DFT results

AgCuF4 (I4/mcm) by r2SCAN => bulk modulus 65 GPa
HgI2-type zinc dichloride, hole-type charge carriers by HSE06 + spin-orbit coupling => Seebeck coefficient at 900 K (doping 1e+18 per cm³) 847 μV/K, Seebeck coefficient at 900 K (doping 1e+19 per cm³) 649 μV/K, Seebeck coefficient at 900 K (doping 1e+20 per cm³) 452 μV/K, Seebeck coefficient at 900 K (doping 1e+21 per cm³) 260 μV/K
geikielite (magnesium metatitanate) (R-3) by PBE+D3 => isotropic shear modulus 88.7 GPa, isotropic Young's modulus 227 GPa, isotropic Poisson's ratio 0.278, elastic constant C11 325 GPa, elastic constant C12 140 GPa, elastic constant C13 89.0 GPa
NaIn3P2Te2 (P-4m2), -1% biaxial strain in the (001) plane by r2SCAN+rVV10 => volume 30.6 Å³ per atom
ScHCl (R-3m), two-dimensional structure, 2 layers by vdW-DF-C09 => cleavage energy 0.34 J/m²
FrMo2O6 (Fd-3m) by r2SCAN => Curie temperature 207 K, mean field temperature 306 K, Curie Weiss temperature 306 K, magnon bandwidth 449 meV
Mo3Bi2 (I4/mmm) by r2SCAN => shear modulus 23 GPa, Young's modulus 61 GPa
RbRhS2 (R3m), on the lattice of CsRhS2 by r2SCAN+rVV10 => calculated smallest direct gap 1.413 eV
Sr2MgAg3Sn4 (P-4m2) by r2SCAN => bulk modulus 53 GPa
Y8As3PS4 (R-3m) by r2SCAN => nearest neighbours (Y–P) 2.79 Å, nearest neighbours (Y–S) 2.83 Å, nearest neighbours (Y–As) 2.84 Å
TaNb10 (C2/m), +1.5% biaxial strain in the (001) plane by r2SCAN => lattice constant a 17.07 Å, lattice constant b 3.345 Å, lattice constant c 7.188 Å, density 9.248 g/cm³, mean distance to the nearest neighbour 2.818 Å, shortest distance from Nb to its first shell of neighbours 2.809 Å
ZrTi3N4 (I4/mmm), (100) surface plane, 6.5 Å film by r2SCAN+rVV10 => work function 2.59 eV
CrPd8 (I4/mmm) by r2SCAN => density of states within about 0.4 eV of the Fermi level 1.252 states/eV per atom, spin polarisation near the Fermi level 35.83 %, largest spin moment on one atom 2.971 μB
GaAlAsSb (Pmc21) by PET-MAD-S 1.6+D3(BJ) (machine-learned potential) => bulk modulus 60 GPa
Rb2NaRhF6 (Fm-3m), holes by HSE06 + spin-orbit coupling (remark: The holes are so heavy that they may hop rather than move in bands, which the calculation assumes) => highest power factor over relaxation time (300 K) 3.7 ×10¹⁰ W/(m K² s), highest power factor over relaxation time (600 K) 2.5 ×10¹⁰ W/(m K² s), highest power factor over relaxation time (900 K) 2.2 ×10¹⁰ W/(m K² s)
ZnMnSnO4 (P4122) by r2SCAN => mean spins with what they induce (Mn) 4.96 μB